First-principles data

Crystal & Symmetry & Theory & Volume [A^3/atom] \\
\hline
monoclinic Ag2Ga3 & C2/c & r2SCAN & 18.4 \\